Computed values

With r2SCAN, we obtain for Y3Rh4Ge4 (space group Immm) a formation energy from the elements of -0.98 eV per atom.
With LDA, we obtain for Ca2OSe (space group I-42d) (remark: doubtful: it includes the strain energy of another functional's geometry) a formation energy from the elements of -2.53 eV per atom.